Task: estimate the r2SCAN+rVV10 result for rhombohedral Y₈AsTe₄Se₃ (R3̄m).
Answer: occupied Te 5s band center relative to the Fermi level -12.67 eV, number of 5p electrons per tellurium atom in filled states 4.6, occupied Te 5p band center relative to the Fermi level -4.26 eV, number of 4p electrons per selenium atom in filled states 4.5 and occupied Se 4p band center relative to the Fermi level -5.35 eV